DFT results

Task: estimate the MACE-MPA-0 (machine-learned potential) result for rhombohedral IrRh2In4 (#166).
Answer: unit cell volume (hexagonal axes) 396.6 Å³ and number of atoms in the cell 21

Task: estimate the r2SCAN+U+rVV10 result for monoclinic Na2Co5O10 (#11).
Answer: unit cell volume (34 atoms) 372.6 Å³

Q: What does HSE06 hybrid DFT give for monoclinic NaLiTiO3 (#15)?
A: The unit cell volume is 230.4 Å³, the number of formula units Z is 4 and the volume per atom is 9.600 Å³.

Task: estimate the DFT-LDA result for rhombohedral CdIn2SnO6 (#146).
Answer: unit cell volume (hexagonal axes) 377.1 Å³ and number of atoms in the cell 30

Q: What does r2SCAN+D4 give for CO2-III (#64)?
A: The unit cell volume (Z = 4) is 167.9 Å³.

Q: What does r2SCAN+U give for rhombohedral Co10Ge3O16 (#166)?
A: The unit cell volume (hexagonal axes) is 891.8 Å³ and the number of formula units Z is 3.

Task: estimate the DFT (PBEsol) result for Fe2Zn2OS3 (C222).
Answer: unit cell volume 250.7 Å³ and number of formula units Z 2

Q: What does DFT (PBEsol) give for CaSnSeO6 (P312)?
A: The unit cell volume is 113.9 Å³ and the number of formula units Z is 1.

Q: What does r2SCANh give for monoclinic Rb2YScSe4 (#10)?
A: The unit cell volume is 232.8 Å³, the number of formula units Z is 1 and the volume per atom is 29.10 Å³.

Task: estimate the SOGGA result for MgHfNiPd (Cmm2).
Answer: unit cell volume (24 atoms) 383.5 Å³ and volume per atom 15.98 Å³

Task: estimate the MACE-MPA-0 (machine-learned potential) result for tetragonal Co4Cu3 (#139).
Answer: unit cell volume 159.4 Å³, number of atoms in the cell 14 and volume per atom 11.39 Å³

Q: What does r2SCAN meta-GGA give for NaCl-type NpP?
A: The unit cell volume (Z = 4) is 191.0 Å³ and the volume per atom is 23.88 Å³.

Task: estimate the r2SCAN+rVV10 result for SiC2F5 (P-1).
Answer: unit cell volume 881.9 Å³, number of atoms in the cell 64 and volume per atom 13.78 Å³

Task: estimate the AM05 result for tetragonal AgAl2S4 (#111).
Answer: unit cell volume 151.3 Å³ and number of formula units Z 1

Q: What does DFT (PBEsol) give for monoclinic Ba4Hg2BiAsSb2 (#6)?
A: The unit cell volume (Z = 1) is 351.3 Å³.

Task: estimate the rev-vdW-DF2 result for trigonal WV3S2Se6 (#156).
Answer: unit cell volume (Z = 1) 233.5 Å³